Mn11GaGe11O33(BO3) (space group P1) / r2SCANh / unit cell volume (60 atoms): 688.2 Å³
AlGaO3 (space group Pnma) / MACE-MPA-0 (machine-learned potential) / unit cell volume (Z = 4): 190.4 Å³ / volume per atom: 9.519 Å³
PbHg3S2Te2 (space group R3m) / PET-MAD-S 1.6 (machine-learned potential) / unit cell volume (hexagonal axes, Z = 3): 786.1 Å³
Mg2Zn3S2Te3 (space group R3m) / DFT-LDA / unit cell volume (hexagonal axes): 773.1 Å³ / number of formula units Z: 3
BaAg3Zn (space group P6_3/mmc) / r2SCAN meta-GGA / unit cell volume (10 atoms): 236.6 Å³
post-aragonite SrCO3 (space group Pmmn) / r2SCAN+rVV10 / unit cell volume (Z = 2): 114.0 Å³
Cd2SPo (space group I-42d) / HSE06 hybrid DFT / unit cell volume: 501.3 Å³ / number of atoms in the cell: 16
YScAg (space group I4mm) / AM05 / unit cell volume: 141.2 Å³ / number of atoms in the cell: 6
Ti2ZnAl (space group P4/mmm) / r2SCAN meta-GGA / unit cell volume: 62.34 Å³ / number of formula units Z: 1
KH (space group Fm-3m) / r2SCAN+rVV10 / unit cell volume: 177.4 Å³ / number of atoms in the cell: 8
WVN2 (space group Pmm2) / LAK / unit cell volume (4 atoms): 38.36 Å³
Co5Ag6Cu (space group P3m1) / PET-OMat-S (machine-learned potential) / unit cell volume: 174.6 Å³ / number of atoms in the cell: 12
Zr3Rh2PdAlIn2 (space group Amm2) / DFT (PBEsol) / unit cell volume: 325.5 Å³ / number of atoms in the cell: 18
Sc4Zr6C8SCl3 (space group P-3m1) / r2SCAN meta-GGA / unit cell volume: 681.6 Å³ / number of formula units Z: 2
Sc2BiSbS4 (space group C2) / r2SCAN-L / unit cell volume (Z = 2): 387.1 Å³
cobalt disilicide (CoSi2) (space group I4/mmm) / GFN1-xTB (tight binding) / unit cell volume: 77.65 Å³ / number of formula units Z: 2
ordered K0.5Li0.5NbO3 (space group R3) / DFT (PBE) / unit cell volume (hexagonal axes, 30 atoms): 387.5 Å³ / volume per atom: 12.92 Å³
Li3Rh3Bi4 (space group Fm-3m) / r2SCAN meta-GGA / unit cell volume (Z = 8): 2541 Å³ / volume per atom: 31.76 Å³
NaCu2LaP2 (space group P-3m1) / r2SCAN meta-GGA / unit cell volume: 113.9 Å³ / number of atoms in the cell: 6
ordered In1.5Ga0.5NAs (space group Amm2) / DFT (PBEsol) / unit cell volume: 317.9 Å³ / number of atoms in the cell: 16 / volume per atom: 19.87 Å³
BaH2 (space group P63/mmc) / HSE06+D3 / unit cell volume (Z = 2): 110.0 Å³
NbCoC (space group P4/nmm) / r2SCAN meta-GGA / unit cell volume (Z = 2): 69.12 Å³
In4NP2Bi (space group Pmm2) / r2SCAN meta-GGA / unit cell volume: 203.9 Å³ / number of atoms in the cell: 8 / volume per atom: 25.49 Å³
Ba2TiSnO6 (space group Fm-3m) / rigid-ion Morse (force field) / unit cell volume (Z = 4): 536.0 Å³
Ca3Ag3PAs2 (space group P-6) / PET-OMat-S (machine-learned potential) / unit cell volume: 191.8 Å³ / number of atoms in the cell: 9 / volume per atom: 21.31 Å³
ordered BeCd0.5Zn1.5Te3 (space group P3m1) / DFT-LDA / unit cell volume: 310.7 Å³ / number of atoms in the cell: 12
SrMgHgP2 (space group P21/m) / r2SCAN meta-GGA / unit cell volume (10 atoms): 236.5 Å³ / volume per atom: 23.65 Å³
BaCoO2H (space group P4/mmm) / SCAN+rVV10 / unit cell volume (5 atoms): 58.63 Å³
CuAgIn2Se2Te2 (space group P1) / HISS / unit cell volume (Z = 1): 231.2 Å³
Sb2Si3O9 (space group P63/m) / PBE+D3(BJ) / unit cell volume: 381.3 Å³ / number of atoms in the cell: 28
UCr2Si2 (space group I4/mmm) / DFT (PBE) / unit cell volume (10 atoms): 160.1 Å³ / volume per atom: 16.01 Å³
CaRh4Ga2Si (space group R-3m) / r2SCAN meta-GGA / unit cell volume (hexagonal axes): 369.1 Å³ / number of atoms in the cell: 24 / volume per atom: 15.38 Å³